First-principles data

Calculations on SrMgO4 (C2) (+1.5% biaxial strain in the (100) plane) with AM05 yield an orientationally averaged effective hole mass (harmonic average) of 1.871 m0.